Calculated properties

According to PBEsol, intermetallic TiTaMnIr (F-43m, No. 216) has a unit cell volume of 229.7 Å³ and a number of formula units Z of 4.
At the r2SCAN level, intermetallic Ca2Pd3Ga2 (C2/m, No. 12) shows a unit cell volume (Z = 2) of 273.1 Å³.